First-principles data

| compound | space group | method | unit-cell volume [Å³] | number of atoms in the cell |
|---|---|---|---|---|
| MgBe5S2Te4 | P3m1, No. 156 | r2SCAN | 256.8 | 12 |